Computed values

compound  symmetry  functional  result
Al3NPAs  P3m1, no. 156  PBE  volume of the unit cell (6 atoms) 107.9 Å³
Cd2Zn2Te3Se  R3m, no. 160  PET-OMAD-S (machine-learned potential)  conventional cell volume (hexagonal axes) 708.6 Å³; number of formula units Z 3
Ni2PtSi  Pmm2  PBE  cell volume V 49.05 Å³; number of formula units Z 1
W2SeSO8  Cm, no. 8  PET-OMAD-S (machine-learned potential)  volume of the conventional unit cell (24 atoms) 315.3 Å³